Simulation summary

Formula & Symmetry & System & Method & Remark & Result & experiment \\
\hline
Sr3Ga2O6 & R-3 & - & r2SCANh & - & volume 16 Å³/atom & - \\
USb2O6 & C2/m & nanosheet, 1 ML & r2SCAN+D3(BJ) & - & cleavage energy 0.6 J/m2 & - \\
Ni2VSe3 & P2_1/m & - & r2SCAN+rVV10 & - & nearest neighbours (Ni–Se) 2.31 Å; nearest neighbours (V–Se) 2.40 Å & - \\
Au2SbAsTe2 (001) & P2_1 & - & r2SCAN+rVV10 & - & surface ionization energy 5.0 eV & - \\
glassy LaSiO (atomic ratio La:Si:O = 18.2:18.2:63.6) & - & cerium at the lanthanum position (CeLa) & DFT-HSE06 & this method failed its lab check; a learned potential made the glass; the carrier often lies away from the defect & standard deviation over sites of the transition level above valence band (0/-1) 0.38 eV & - \\
Rb2CuAuH6 & I4/mmm & - & DFT-r2SCAN & - & r2SCAN gap without the coupling 1.77 eV & - \\
ThNiCu & Pmma & - & DFT-r2SCAN & - & density 10.49 g/cm³; energy above competing phases 0 meV/atom; cohesive energy 5.13 eV/atom; states at Fermi level 0.64 per eV per atom & - \\
ordered Sc2Te2.5S0.5 & P-1 & - & DFT-r2SCAN & - & formation energy -1.5 eV/atom & - \\
Rh2TaIn & I4/mmm & - & DFT-r2SCAN & - & permittivity at 633 nm (ε1) 17; permittivity at 633 nm (ε2) 20 & - \\
Ca2Zr3O8 & C2/m & - & DFT-r2SCAN & - & rms displacement at 298 K (Ca, a) 0.078 Å; rms displacement at 298 K (Ca, b) 0.082 Å; rms displacement at 298 K (Ca, c) 0.087 Å; rms displacement at 298 K (Zr, a) 0.079 Å; rms displacement at 298 K (Zr, b) 0.067 Å; rms displacement at 298 K (Zr, c) 0.067 Å & - \\
Pd4AgAu4 & I4/mmm & - & DFT-r2SCAN & - & interband ε2 (0.5 eV) 33; interband ε2 (0.75 eV) 29; interband ε2 (1 eV) 28; interband ε2 (1.25 eV) 26; interband ε2 (1.5 eV) 23; interband ε2 (2 eV) 16 & - \\
FeIr3 & P6_3/mmc & - & DFT (LDA) & not the ground state & density of states within about 0.4 eV of the Fermi level 1.215 states/eV per atom; spin polarisation near the Fermi level 33.65 %; largest spin moment on one atom 2.420 μB & - \\
BaNiAs2 & Cmcm & - & DFT-r2SCAN & - & states at the Fermi level 0.36 per eV per atom & - \\
ordered Mg0.5Zn0.5O & Pmc2_1 & lithium at the zinc position (LiZn) & DD-RSH-CAM & further charges may be stable & zero phonon line (electron capture at charge 0) 3.28 eV; relaxation energy (electron capture at charge 0) 1.44 eV; mean phonon energy (electron capture at charge 0) 52 meV; lower bound on the Huang Rhys factor (electron capture at charge 0) 27.8; classical barrier to nonradiative capture (electron capture at charge 0) 0.59 eV; emission peak if radiative (electron capture at charge 0) 1.84 eV & - \\
NbAs(001)/Ge(111) & - & - & r2SCAN+rVV10 & - & shortest distance across 2.63 Å & - \\
Pr2CuO4 & Cmce & - & DFT-HSE06 & 4f levels left out & theoretical least direct gap 3.52 eV & - \\
Ca2NiCoSi4O12 & C2 & - & r2SCAN+U & without LO-TO splitting & highest zone-center phonon frequency 1048 cm-1 & - \\
AgZnF3 & P4/mbm & - & DFT-r2SCAN & - & electrons per atom (filled shells, Ag 4d) 10; band centre from the valence band top (filled shells, Ag 4d) -0.83 eV; electrons per atom (filled shells, Zn 3d) 10; band centre from the valence band top (filled shells, Zn 3d) -4.06 eV; electrons per atom (filled shells, F 2p) 5.8; band centre from the valence band top (filled shells, F 2p) -3.92 eV & - \\
HgInGaCl4 & C2/m & - & r2SCAN+rVV10 & - & mean Bader charge (Hg) 0.03 e; mean Bader charge (In) 0.82 e; mean Bader charge (Ga) 1.65 e; mean Bader charge (Cl) -0.63 e & - \\
Tb2SiO4Se & Pbcm & - & DFT-r2SCAN & - & mean Bader charge (Tb) 2.17 e; mean Bader charge (Si) 3.30 e; mean Bader charge (O) -1.59 e; mean Bader charge (Se) -1.27 e & - \\
In8TeS2Se5 & Pm & sheet, 1 layer & r2SCAN+D3(BJ) & - & cleavage energy 0.3 J/m2 & - \\
Zr3Ag & Imm2 & - & DFT-r2SCAN & - & interband ε2 (0.5 eV) 80; interband ε2 (0.75 eV) 75; interband ε2 (1 eV) 53; interband ε2 (1.25 eV) 44; interband ε2 (1.5 eV) 28; interband ε2 (2 eV) 24 & - \\
Sc2NiZn16 & R3m & - & DFT-r2SCAN & - & absorption of a small sphere in water (400 to 700 nm) 12 μm²/μm³; absorption of a small sphere in water (700 to 1350 nm) 5.1 μm²/μm³ & - \\
Cs6AuH5 & C2/m & - & r2SCAN+rVV10 & - & nearest neighbours (Cs–H) 3.00 Å; nearest neighbours (Cs–Au) 3.45 Å & - \\
Rb2TlNpSe4 & P2/m & - & DFT-HSE06 & - & theoretical band gap 0.0 eV & - \\
ScMnPt4 & F-43m & - & SevenNet-0 (machine-learned potential) & without LO-TO splitting & highest zone-center phonon frequency 252 cm-1 & - \\
Cu2ZnPbS2Se2 & P1 & - & PET-OMat-S (machine-learned potential) & - & lowest optical phonon at the zone centre (negative if imaginary) 64.59 cm⁻¹ & - \\
LiCuP2O6 & C2/c & - & DFT-HSE06 & - & theoretical band gap 4.1 eV & - \\
TiPdZn & P-3m1 & - & DFT-r2SCAN & - & interband ε2 (3 eV) 9.0; interband ε2 (5 eV) 12 & - \\
Tb2Ti2O5S2 & I4/mmm & sulfur antisite on the oxygen site (SO), under growth conditions most conducive to the defect, on the 2a site at (0, 0, 0) & r2SCAN with HSE06 band edges & - & formation energy with Fermi level in mid gap 1.26 eV & - \\
zincblende BeO & - & at 2 GPa & DFT-r2SCAN & without LO-TO splitting & highest zone-center phonon frequency 711 cm-1 & BeO (bromellite, P63mc) at ambient pressure: highest zone-centre phonon = 1097 cm⁻¹ (Raman) \\
ZnBr2 & I4_1/acd & native bromine interstitial (Br(i)) & r2SCAN+rVV10 with HSE06 band edges & - & zero phonon line (electron capture at charge 0) 2.39 eV; relaxation energy (electron capture at charge 0) 1.24 eV; mean phonon energy (electron capture at charge 0) 19 meV; lower bound on the Huang Rhys factor (electron capture at charge 0) 64.0; classical barrier to nonradiative capture (electron capture at charge 0) 0.26 eV; emission peak if radiative (electron capture at charge 0) 1.14 eV & - \\